Calculated properties

PET-MAD-S 1.6+D3(BJ) (machine-learned potential) predicts that Sc2H2FBr3 (P3m1) has a unit cell volume of 133.7 Å³ and a number of atoms in the cell of 8.